Within r2SCANh, I2O5 (P21/c) is found to have a volume of 15.6 Å³ per atom.
Within r²SCAN, Fr2NiH4 (P42/mnm) is found to have a mean Bader basin volume (Fr) of 44.7 Å³, a mean Bader basin volume (Ni) of 20.1 Å³ and a mean Bader basin volume (H) of 11.3 Å³.
Within r²SCAN, amorphous Mo75Si25 (remark: a learned potential made the glass) is found to have a density of 8.642 g/cm³, a mean coordination of 12.48, a mean bond length of 2.812 Å and a formation energy of -0.004 eV/atom.
Within r2SCAN+rVV10, neutral V_Zn in defect chalcopyrite ZnGa2Te4 (I-4) (Zn-rich) is found to have a unrelaxed formation energy of 2.61 eV and a change of net moment of 0.0 μB.
Within PBEsol+SOC, Co6PtNi2 (P-3m1) is found to have a density of states within about 0.2 eV of the Fermi level of 0.919 states/eV per atom, a largest spin moment on one atom of 1.694 μB and a largest orbital moment on one atom, in size of 0.077 μB.
Mg2Ru5AlB2 (P4/mbm) was studied in r²SCAN, where its magnetisation equals 0.27 T and its spin polarisation at Fermi level equals -31 %.
the VB(101)/Os(0001) interface was studied in r2SCAN+rVV10, where its work of separation equals 4.72 J/m², its work of adhesion (at most twice the metal's surface energy) equals 4.72 J/m², its contact angle equals 73 degrees and its spacing equals 1.60 Å.
C15 CaIr2 (Fd-3m) was studied in r²SCAN, where its nearest neighbours (Ir–Ir) equals 2.66 Å and its nearest neighbours (Ca–Ir) equals 3.12 Å.
Within r2SCAN+U, Ca2FeAl2Si3O12(OH) (P21/m) is found to have a bulk modulus of 120 GPa.
Within HSE, KInCl4 (I-4) (remark: doubtful: it relaxed to a cell whose proportions differ from the given one's by over 8%) is found to have a lowest optical phonon at the zone centre (negative if imaginary) of -32.27 cm⁻¹.
ZrV3O9 (Cc) was studied in r2SCAN+U, where its volume equals 17.0 Å³ per atom.
Within r2SCAN+rVV10, Ba2GeBi2 (P21/c) is found to have an electron density of states mass of 0.90 m_e, an effective density of conduction states at 300 K of 2.1e+19 per cm³, a distance to the next conduction band of 0.31 eV, a hole mass of 0.43 m_e, a hole density of states mass of 0.46 m_e and an effective density of valence states at 300 K of 7.7e+18 per cm³.
Within r²SCAN, Ac2MnN4 (P21/m) is found to have a field gradient Vzz (Mn) of 1.89 ×10²¹ V/m², a field gradient's asymmetry (Mn) of 0.27, a quadrupole coupling size (Mn) of 15.1 MHz and a highest NQR line (Mn) of 4.45 MHz.
Ti5VPt2 (P-4m2) was studied in r²SCAN, where its electrons per atom (filled shells, Ti 3d) equals 3.0, its band centre from the Fermi level (filled shells, Ti 3d) equals -1.46 eV, its electrons per atom (filled shells, V 3d) equals 3.9, its band centre from the Fermi level (filled shells, V 3d) equals -1.42 eV, its electrons per atom (filled shells, Pt 5d) equals 8.8 and its band centre from the Fermi level (filled shells, Pt 5d) equals -4.23 eV.
Within r²SCAN, CaF2 (Fddd) is found to have an energy above competing phases of 314 meV/atom.
Within r²SCAN, Sr3TaO5 (P3) (remark: the magnetic order is undecided) is found to have a largest atomic moment of 0.07 μB, a magnetisation of 0.03 T and a size of the spin polarisation at Fermi level of 85 %.
MoO2 (P63/mmc) (temperature: 300) was studied in r2SCAN+rVV10, where its lattice thermal conductivity along c at 300 K by the Boltzmann equation in r2SCAN equals 4.02 W/(m K).
Within r2SCAN+rVV10 with HSE06 band edges, ZnSe(110) on a WS2(0001) substrate is found to have a valence offset (film less substrate) of -0.70 eV and a conduction offset (film less substrate) of 0.14 eV.
Within r²SCAN, BaYIn (P4/nmm) is found to have a nearest neighbours (Y–In) of 3.15 Å and a nearest neighbours (Ba–In) of 3.53 Å.
Within r²SCAN, VNiPt4 (C2/m) is found to have a resistivity times mean free path along worst axis of 11.3 ×10⁻¹⁶ Ω m² and a spin polarisation of current of 7 %.
Within r²SCAN, CeYS2 (R-3m) is found to have a nearest neighbours (Y–S) of 2.77 Å and a nearest neighbours (Ce–S) of 2.90 Å.
Fe3Al2B2 (P2/m) was studied in r²SCAN, where its bulk modulus equals 183 GPa.
Zr5CP3 (P63/mcm) was studied in r²SCAN (remark: metallic, and in good metals electrons carry most of the heat), where its bulk over shear modulus equals 1.67, its longitudinal sound speed equals 6.74 km/s, its transverse sound speed equals 3.89 km/s, its mean sound speed equals 4.32 km/s, its Debye temperature equals 506 K and its minimum lattice thermal conductivity equals 1.3 W/(m K).
Rh2MoGa (P4/mmm) was studied in r²SCAN, where its electrons per atom (filled shells, Rh 4d) equals 8.3, its band centre from the Fermi level (filled shells, Rh 4d) equals -3.26 eV, its electrons per atom (filled shells, Mo 4d) equals 5.0, its band centre from the Fermi level (filled shells, Mo 4d) equals -2.93 eV, its electrons per atom (filled shells, Ga 4s) equals 1.0 and its band centre from the Fermi level (filled shells, Ga 4s) equals -7.99 eV.